Calculated properties

beta-NiZn (Pm$\bar{3}$m) | OFR2 | cell volume V 22.97 Å³ | number of formula units Z 1
orthorhombic ordered Ta$_{0.5}$Nb$_{1.5}$Mn (Fmm2) | MACE-MPA-0 (machine-learned potential) | cell volume V 389.6 Å³ | number of atoms in the cell 24 | volume per atom 16.23 Å³